[r²SCAN+U] Ba4CrNb3O12 (Im-3m): unit-cell volume = 539.2 Å³, number of atoms in the cell = 40
[r²SCAN] PrZn11 (I41/amd): unit-cell volume = 746.9 Å³, number of formula units Z = 4, volume per atom = 15.56 Å³
[PBE+U] SrNi2F8 (I422): unit-cell volume = 324.3 Å³, number of formula units Z = 2
[vdW-DF3-opt1] Sr2MoWO6 (P-1): unit-cell volume (10 atoms) = 125.4 Å³
[SevenNet-0 (machine-learned potential)] ZnPt2In (Cmcm): unit-cell volume (Z = 4) = 264.3 Å³, volume per atom = 16.52 Å³
[r²SCAN] AgBiF4 (I41/amd): unit-cell volume (Z = 4) = 363.4 Å³, volume per atom = 15.14 Å³
[vdW-DF3-opt2] CrRh (Pmma): unit-cell volume = 50.44 Å³, number of atoms in the cell = 4
[PET-OMAD-S (machine-learned potential)] Al2Cu (P-3m1): unit-cell volume (Z = 1) = 42.89 Å³
[r²SCAN] Au2CdSnS4 (I-42m): unit-cell volume = 386.3 Å³, number of formula units Z = 2, volume per atom = 24.14 Å³
[r²SCAN+rVV10] SiP2O7 (P63/m): unit-cell volume (20 atoms) = 228.8 Å³
[GGA-PBEsol] BeAu2GeO4 (I-4): unit-cell volume = 189.8 Å³, number of formula units Z = 2
[r²SCAN+rVV10] Cs3Al2Cr4F21 (Cmcm): unit-cell volume = 1776 Å³, number of atoms in the cell = 120
[GGA-PBEsol] CoCuAl2 (Cmme): unit-cell volume = 193.9 Å³, number of formula units Z = 4
[SevenNet-l3i5 (machine-learned potential)] IrCo3 (P-6m2): unit-cell volume = 48.77 Å³, number of formula units Z = 1
[PET-OMAD-S (machine-learned potential)] WAlS3O (P-1): unit-cell volume (12 atoms) = 208.8 Å³, volume per atom = 17.40 Å³
[LDA] YNi2Si2 (I4/mmm): unit-cell volume (Z = 2) = 141.9 Å³, volume per atom = 14.19 Å³
[r²SCAN] Ra2VO3F3 (Cm): unit-cell volume = 297.2 Å³, number of atoms in the cell = 18
[r²SCAN] Mn2Pt5Zn (P4/mmm): unit-cell volume = 117.4 Å³, number of formula units Z = 1, volume per atom = 14.67 Å³
[r²SCAN] AgTaCu2 (P-6m2): unit-cell volume (Z = 1) = 59.91 Å³
[LDA] MgFe2B2 (I4/mmm): unit-cell volume = 94.70 Å³, number of formula units Z = 2
[r²SCAN+rVV10] La3Sc2Se7 (C2/m): unit-cell volume = 629.5 Å³, number of formula units Z = 2
[r²SCAN+U] Ba2ZrMoO6 (I4/mmm): unit-cell volume = 284.8 Å³, number of atoms in the cell = 20
[r²SCAN+D4] ScSb24As7S48 (Cm): unit-cell volume (Z = 2) = 3880 Å³
[GGA-PBEsol] TaV2Ir3Rh3Co3 (P-1): unit-cell volume (Z = 1) = 154.6 Å³
[r²SCAN+U+rVV10] Tl3CrBr4Cl (C2/c): unit-cell volume = 1077 Å³, number of formula units Z = 4
[PBE0] ZnPtF6 (R-3): unit-cell volume (hexagonal axes, Z = 3) = 312.7 Å³
[GGA-PBEsol] Ge2Nb4GaSiSb4 (I-42m): unit-cell volume (24 atoms) = 442.8 Å³
[PET-OMat-S (machine-learned potential)] Li2CuI3 (P-3m1): unit-cell volume (6 atoms) = 154.8 Å³
[LDA] Pb2Sn2Se2STe (Pmmm): unit-cell volume = 215.1 Å³, number of formula units Z = 1
[MACE-MPA-0 (machine-learned potential)] Cs2Cu2Cl2IBr (Amm2): unit-cell volume (16 atoms) = 537.9 Å³
[LDA] ScTiN2 (P4/mmm): unit-cell volume = 39.47 Å³, number of formula units Z = 1
[r²SCAN+rVV10] B8 BaO: unit-cell volume (4 atoms) = 80.88 Å³, volume per atom = 20.22 Å³